a learned potential, on a structure that the potential relaxed and DFT didn't run on AgInSb₄ in F222 finished: volume by a learned potential, on a structure that it relaxed and DFT didn't = 29.73 Å³ per atom, formation energy by a learned potential, on a structure that it relaxed and DFT didn't = 0.033 eV per atom, energy above rivals by a learned potential, on a structure that it relaxed and DFT didn't = 97 meV per atom
r2SCAN meta-GGA run on Eu2AgSi3 in Fddd finished: electrons per atom (filled shells, Eu 5d) = 1.7, band centre from the Fermi level (filled shells, Eu 5d) = -2.94 eV, electrons per atom (filled shells, Eu 4f) = 6.8, band centre from the Fermi level (filled shells, Eu 4f) = -0.29 eV, electrons per atom (filled shells, Ag 4d) = 9.7, band centre from the Fermi level (filled shells, Ag 4d) = -5.71 eV
HSE06 hybrid DFT run on D022 MoNi3 in I4/mmm finished: formation energy = 0.1 eV/atom
r2SCAN+rVV10 run on GeMoTe₃ in R3̄ finished: formation energy = -0.1 eV/atom